DFT results

formula & space group & method & remark & result \\
\hline
Li$_3$Zn$_2$SbO$_6$ & C2/m & HSE06 & - & magnetic moment 0.00 μB per formula unit \\
CaCoSn$_2$ intermetallic & Cmcm & r2SCAN & - & net magnetic moment 0.00 μB/formula unit \\
Ac$_2$SnTe$_4$Se$_3$ & Amm2 & r2SCAN+rVV10 & - & net magnetic moment per f.u. 0.00 Bohr magnetons \\
Ga$_4$WO$_6$Se$_2$ & Pm & r2SCAN+rVV10 & - & net magnetisation 0.00 μB per formula unit \\
europium rhodium boride EuRh$_4$B$_4$ & P4$_2$/nmc & PBE+U & another spin order may be lower & total spin moment per formula unit 6.98 μB \\
Ce2Mn2Zn15 & R-3m & r2SCAN & - & magnetic moment per formula unit 0.00 μB \\
Ga$_3$SnRu$_4$(BO$_3$)$_8$ & P$\bar{1}$ & r2SCAN & the magnetic order is undecided & net magnetic moment 3.00 μB/formula unit \\
Ti$_3$W$_2$NiCu$_3$ intermetallic & I4mm & r2SCAN & - & total spin moment per formula unit 0.00 μB \\